DFT results

| Compound | Symmetry | Method | Result |
|---|---|---|---|
| Br7 Rb3 Ti1 | Cm, monoclinic | r2SCAN+rVV10 shifted to the HSE06 gap | calculated onset energy in excess of the band gap E_g 0.02 eV; direct absorption onset at α = 10 μm⁻¹ 2.68 eV; α_direct at λ = 589 nm 0.00 per μm; ideal solar cell efficiency for a 0.5 μm thick absorber with direct absorption only 10.2 % |
| C₁₅H₉BrClN₂O₃Re | P-1, triclinic | r2SCAN+rVV10 shifted to the HSE06 gap | calculated onset energy in excess of the band gap E_g 0.05 eV; direct absorption onset at α = 10 μm⁻¹ 2.79 eV; α_direct at λ = 589 nm 0.00 per μm; ideal solar cell efficiency for a 0.5 μm thick absorber with direct absorption only 9.2 % |
| K2 S5 Th2 | Cmce, orthorhombic | r2SCAN+rVV10 shifted to the HSE06 gap | calculated onset energy in excess of the band gap E_g 1.03 eV; direct absorption onset at α = 10 μm⁻¹ 3.43 eV; α_direct at λ = 589 nm 0.81 per μm; ideal solar cell efficiency for a 0.5 μm thick absorber with direct absorption only 11.9 % |
| Ca2 La1 Li1 Te4 | P2/m, monoclinic | r2SCAN+rVV10 shifted to the HSE06 gap | calculated onset energy in excess of the band gap E_g 1.07 eV; direct absorption onset at α = 10 μm⁻¹ 2.90 eV; α_direct at λ = 589 nm 0.22 per μm; ideal solar cell efficiency for a 0.5 μm thick absorber with direct absorption only 9.3 % |
| red bronze KMo₃O₉ | - | r2SCAN+U shifted to the HSE06 gap | calculated onset energy in excess of the band gap E_g 0.02 eV; direct absorption onset at α = 10 μm⁻¹ 1.12 eV; ideal solar cell efficiency for a 0.5 μm thick absorber with direct absorption only 32.1 % |
| Ce4 Mo1 O10 | R-3m, rhombohedral | r2SCAN+U shifted to the HSE06 gap | calculated onset energy in excess of the band gap E_g 0.12 eV; direct absorption onset at α = 10 μm⁻¹ 3.20 eV; α_direct at λ = 589 nm 2.3 per μm; ideal solar cell efficiency for a 0.5 μm thick absorber with direct absorption only 26.1 % |
| Ag1 F6 Ru1 | R-3, rhombohedral | r2SCAN shifted to the HSE06 gap | calculated onset energy in excess of the band gap E_g 0.00 eV; direct absorption onset at α = 10 μm⁻¹ 2.07 eV; α_direct at λ = 589 nm 22 per μm; ideal solar cell efficiency for a 0.5 μm thick absorber with direct absorption only 19.4 % |
| MoO3 | Pc | r2SCAN+rVV10 shifted to the HSE06 gap | calculated onset energy in excess of the band gap E_g 0.92 eV; direct absorption onset at α = 10 μm⁻¹ 3.89 eV; α_direct at λ = 589 nm 0.00 per μm; ideal solar cell efficiency for a 0.5 μm thick absorber with direct absorption only 3.9 % |
| F8 Mn3 O1 | Cc, monoclinic | r2SCAN+U shifted to the HSE06 gap | calculated onset energy in excess of the band gap E_g 0.10 eV; direct absorption onset at α = 10 μm⁻¹ 2.67 eV; α_direct at λ = 589 nm 0.00 per μm; ideal solar cell efficiency for a 0.5 μm thick absorber with direct absorption only 11.1 % |
| Se6 Tl2 Y2 Zr1 | C2/m, monoclinic | r2SCAN+rVV10 shifted to the HSE06 gap | calculated onset energy in excess of the band gap E_g 0.70 eV; direct absorption onset at α = 10 μm⁻¹ 2.74 eV; α_direct at λ = 589 nm 0.00 per μm; ideal solar cell efficiency for a 0.5 μm thick absorber with direct absorption only 11.6 % |
| Na3 Ni5 O10 | P-1, triclinic | r2SCAN+U shifted to the HSE06 gap | calculated onset energy in excess of the band gap E_g 0.08 eV; direct absorption onset at α = 10 μm⁻¹ 2.68 eV; α_direct at λ = 589 nm 0.00 per μm; ideal solar cell efficiency for a 0.5 μm thick absorber with direct absorption only 18.1 % |
| Mg1 S5 Sr2 Zr1 | Cmc2₁, orthorhombic | r2SCAN shifted to the HSE06 gap | calculated onset energy in excess of the band gap E_g 0.35 eV; direct absorption onset at α = 10 μm⁻¹ 2.96 eV; α_direct at λ = 589 nm 0.00 per μm; ideal solar cell efficiency for a 0.5 μm thick absorber with direct absorption only 11.7 % |